| Formula | Symmetry | Theory | Result |
|---|---|---|---|
| RbIBr | I4/mmm, #139 | r2SCAN+rVV10 | cell volume V (12 atoms) 508.1 Å³; volume per atom 42.34 Å³ |
| Mn2VF6 | P-31m, #162 | r²SCAN | unit cell volume (9 atoms) 111.6 Å³ |
| LaTaSe4 | Cmc21, #36 | SG4 | unit cell volume 592.8 Å³; number of atoms in the cell 24; volume per atom 24.70 Å³ |
| AgCuHgHfS4 | I-4, #82 | r²SCAN | unit cell volume 363.6 Å³; number of formula units Z 2 |
| Hf5Si3 | P63/mcm, #193 | PBEsol | unit cell volume (16 atoms) 289.7 Å³ |
| A15 V3Ge | Pm-3n, #223 | TM | unit cell volume (Z = 2) 105.6 Å³ |
| La4Eu3Rh4Te5 | R-3m, #166 | PBE | volume of the unit cell (hexagonal axes, 48 atoms) 1436 Å³ |
| ordered Ta0.75Nb0.25Zn2 | P3m1, #156 | r²SCAN | volume of the conventional unit cell 175.1 Å³; number of atoms in the cell 12 |
| MgSi5P2 | P-4m2, #115 | r2SCAN+rVV10 | cell volume V 163.9 Å³; number of formula units Z 1 |
| hexagonal lanthanum(III) bromide | P63/m, #176 | r2SCAN+rVV10 | conventional cell volume 247.6 Å³; number of formula units Z 2 |
| Rh2Bi3 | R-3c, #167 | r²SCAN | conventional cell volume (hexagonal axes, Z = 6) 723.9 Å³ |
| InGaCl6 | C2, #5 | vdW-DF2 | unit cell volume 425.8 Å³; number of formula units Z 2 |
| half-Heusler hafnium nickel stannide | - | HSEsol | unit-cell volume (12 atoms) 218.2 Å³; volume per atom 18.18 Å³ |
| Hf2NbTi2C5 | Imm2, #44 | PBE | unit cell volume 227.2 Å³; number of formula units Z 2 |
| LaNiC2 | Amm2 | r²SCAN | volume of the unit cell 111.2 Å³; number of atoms in the cell 8 |
| yttrium orthoborate | R32, #155 | r2SCAN+rVV10 | unit-cell volume (hexagonal axes) 177.9 Å³; number of formula units Z 3; volume per atom 11.86 Å³ |